Computed values

compound, symmetry, functional, result
AgAu5Ge, P4/mmm, DFT (r2SCAN), maximum ρλ over the transport axes 11.1 ×10⁻¹⁶ Ω m²
Sc5AsS5, "C2/m, #12", DFT (r2SCAN), maximum ρλ over the transport axes 27.0 ×10⁻¹⁶ Ω m²
SnNi2S3, "P-3m1, #164", DFT (r2SCAN), maximum ρλ over the transport axes 50.3 ×10⁻¹⁶ Ω m²
Ru5VY2Si2, "P4/mbm, #127", DFT (r2SCAN), maximum ρλ over the transport axes 44.7 ×10⁻¹⁶ Ω m²
barium bismuthate, "Imma, #74", DFT (r2SCAN), maximum ρλ over the transport axes 32.4 ×10⁻¹⁶ Ω m²
Mn5PdPt4, Pmmm, DFT (r2SCAN), maximum ρλ over the transport axes 70.8 ×10⁻¹⁶ Ω m²
Ti4CP2, "Pbam, #55", DFT (r2SCAN), maximum ρλ over the transport axes 25.3 ×10⁻¹⁶ Ω m²
ScRhIn4Ga, P4/mmm, DFT (r2SCAN), maximum ρλ over the transport axes 21.7 ×10⁻¹⁶ Ω m²
Rh3Ta2Ca, "P4/mmm, #123", DFT (r2SCAN), maximum ρλ over the transport axes 53.1 ×10⁻¹⁶ Ω m²
GaIn2Au6, "P-3m1, #164", DFT (r2SCAN), maximum ρλ over the transport axes 18.4 ×10⁻¹⁶ Ω m²
NiFe2, "P-3m1, #164", DFT (r2SCAN), maximum ρλ over the transport axes 7.27 ×10⁻¹⁶ Ω m²; transport spin polarisation 57 %
V4GaC3, P63/mmc, DFT (r2SCAN), maximum ρλ over the transport axes 52.3 ×10⁻¹⁶ Ω m²